{"compound": "Mn2AsPO8", "space_group": "Amm2", "method": "MACE-MPA-0 (machine-learned potential)", "unit cell volume [Å³]": 289.4, "number of atoms in the cell": 24}
{"compound": "SnYb2Ge2", "space_group": "P4/mbm", "method": "DFT-r2SCAN", "volume of the conventional unit cell [Å³]": 231.8, "number of formula units Z": 2, "volume per atom [Å³]": 23.18}
{"compound": "HfN", "space_group": "P63/mmc", "method": "DFT-r2SCAN", "unit cell volume (Z = 2) [Å³]": 46.44}
{"compound": "Au2TlKI4", "space_group": "I222", "method": "DFT-PBEsol", "unit-cell volume (Z = 2) [Å³]": 584.4}
{"compound": "InNbTi2", "space_group": "P4/mmm", "method": "SOGGA11", "unit cell volume [Å³]": 76.41, "number of formula units Z": 1}
{"compound": "USbSe", "space_group": "P4/nmm", "method": "DFT-r2SCAN", "unit cell volume [Å³]": 158.3, "number of formula units Z": 2, "volume per atom [Å³]": 26.38}
{"compound": "MgB2S4", "space_group": "I4/m", "method": "DFT-r2SCAN", "volume of the unit cell [Å³]": 243.6, "number of atoms in the cell": 14, "volume per atom [Å³]": 17.40}
{"compound": "TaAg3S3Te", "space_group": "R3m", "method": "DFT-HSE06", "unit-cell volume (hexagonal axes) [Å³]": 719.0, "number of atoms in the cell": 24}
{"compound": "RhNa3H4", "space_group": "I4/mmm", "method": "DFT-r2SCAN", "volume of the conventional unit cell (16 atoms) [Å³]": 190.6}
{"compound": "Sn3S2Se4", "space_group": "Cm", "method": "r²SCAN+D3(BJ)", "unit-cell volume (Z = 2) [Å³]": 454.1}
{"compound": "Be6Si3N8", "space_group": "P-4m2", "method": "DFT-PBE", "unit cell volume (Z = 1) [Å³]": 162.2}
{"compound": "ZnGaInO4", "space_group": "R3m", "method": "DFT-PBE", "unit-cell volume (hexagonal axes, Z = 3) [Å³]": 254.7, "volume per atom [Å³]": 12.13}
{"compound": "ZnHg2PbS4", "space_group": "R3m", "method": "DFT-r2SCAN", "unit-cell volume (hexagonal axes) [Å³]": 628.9, "number of atoms in the cell": 24}
{"compound": "Ga2Sr", "space_group": "P6/mmm", "method": "DFT-PBEsol", "unit cell volume (Z = 1) [Å³]": 75.02}
{"compound": "CoZr2", "space_group": "I4/mcm", "method": "DFT-PBEsol", "volume of the conventional unit cell [Å³]": 211.8, "number of atoms in the cell": 12}
{"compound": "AlCu5Co", "space_group": "R3m", "method": "DFT-r2SCAN", "conventional cell volume (hexagonal axes, Z = 3) [Å³]": 249.6}
{"compound": "ZnMgTe2", "space_group": "R3m", "method": "DFT-r2SCAN", "volume of the conventional unit cell (hexagonal axes) [Å³]": 746.7, "number of formula units Z": 6}
{"compound": "GaTb4SbS9", "space_group": "Aea2", "method": "HSE06+D3", "cell volume V (Z = 8) [Å³]": 2513}
{"compound": "Tl2CrSnBr6", "space_group": "P-1", "method": "r²SCAN+U+rVV10", "cell volume (10 atoms) [Å³]": 318.0, "volume per atom [Å³]": 31.80}
{"compound": "ZnTh2", "space_group": "I4/mcm", "method": "DFT-r2SCAN", "volume of the unit cell [Å³]": 322.9, "number of formula units Z": 4}
{"compound": "Fe2CaSi2", "space_group": "I4/mmm", "method": "DFT-r2SCAN", "remark": "doubtful", "unit cell volume (10 atoms) [Å³]": 156.1, "volume per atom [Å³]": 15.61}
{"compound": "Cd3CuKS4", "space_group": "R3m", "method": "HSEsol", "unit-cell volume (hexagonal axes) [Å³]": 624.5, "number of atoms in the cell": 27, "volume per atom [Å³]": 23.13}
{"compound": "211 MAX phase AlNb2C", "method": "DFT-PBEsol", "unit cell volume [Å³]": 114.5, "number of atoms in the cell": 8}
{"compound": "MgCaTe4", "space_group": "P21/c", "method": "DFT-r2SCAN", "volume of the unit cell (12 atoms) [Å³]": 392.9}